Computed values

* TaTiWMo (P4mm, #99): DFT (r2SCAN) ab-plane electron-phonon resistivity at 300 K 17.00 μΩ-cm, phonon-limited electrical resistivity ρ_c at 300 K 17.75 μΩ-cm, electron-phonon coupling parameter 0.918, electron mean free path λ (300 K) 3.584 nm
* ScPt₂Sn (P6₃/mmc, #194): DFT (r2SCAN) ab-plane electron-phonon resistivity at 300 K 14.10 μΩ-cm, phonon-limited electrical resistivity ρ_c at 300 K 53.06 μΩ-cm, electron-phonon coupling parameter 0.282, electron mean free path λ (300 K) 9.796 nm
* SrPtP (P6₃/mmc, #194): DFT (r2SCAN) (remark: doubtful) ab-plane electron-phonon resistivity at 300 K 26.06 μΩ-cm, phonon-limited electrical resistivity ρ_c at 300 K 600.1 μΩ-cm, electron-phonon coupling parameter 0.738, electron mean free path λ (300 K) 4.239 nm
* Y₃Ru₂Cu (P4/mmm, #123): DFT (r2SCAN) ab-plane electron-phonon resistivity at 300 K 15.34 μΩ-cm, phonon-limited electrical resistivity ρ_c at 300 K 9.903 μΩ-cm, electron-phonon coupling parameter 0.251, electron mean free path λ (300 K) 11.94 nm
* MoAl (P4/nmm, #129): DFT-PBEsol ab-plane electron-phonon resistivity at 300 K 12.59 μΩ-cm, phonon-limited electrical resistivity ρ_c at 300 K 27.43 μΩ-cm, electron-phonon coupling parameter 0.312, electron mean free path λ (300 K) 8.913 nm
* D019 Ti₃In (P6₃/mmc, #194): DFT (r2SCAN) ab-plane electron-phonon resistivity at 300 K 97.87 μΩ-cm, phonon-limited electrical resistivity ρ_c at 300 K 42.33 μΩ-cm, electron-phonon coupling parameter 0.298, electron mean free path λ (300 K) 4.306 nm
* Zr2Au (I4/mcm): DFT-PBEsol ab-plane electron-phonon resistivity at 300 K 89.98 μΩ-cm, phonon-limited electrical resistivity ρ_c at 300 K 55.57 μΩ-cm, electron-phonon coupling parameter 0.951, electron mean free path λ (300 K) 1.697 nm
* YRuSi (P4/nmm, #129), cell parameters taken from YNiSi: DFT-PBEsol ab-plane electron-phonon resistivity at 300 K 30.75 μΩ-cm, phonon-limited electrical resistivity ρ_c at 300 K 33.13 μΩ-cm, electron-phonon coupling parameter 0.392, electron mean free path λ (300 K) 4.397 nm
* IrRuO₄ (P4̄2₁m, #113), 2/2 superlattice: DFT (r2SCAN) ab-plane electron-phonon resistivity at 300 K 12.21 μΩ-cm, phonon-limited electrical resistivity ρ_c at 300 K 25.52 μΩ-cm, electron-phonon coupling parameter 0.220, electron mean free path λ (300 K) 11.13 nm